Pt5Ba [P6/mmm, No. 191]
functional: PBEsol + SOC
intrinsic resistivity at 300 K: 26 μΩ cm

non-crystalline Hf-Ta-Al-Zr-O (cation ratio Hf:Ta:Al:Zr = 71:12:10:7)
functional: r2SCAN with HSE06's shift
remark: a learned potential made the glass
calculated Tauc-plot optical bandgap: 5.075 eV
n(633 nm): 2.077